Calculated properties

an optimally tuned hybrid with spin-orbit coupling gives Tl2MgSiSe4 [I-42m] a theoretical band gap of 1.18 eV.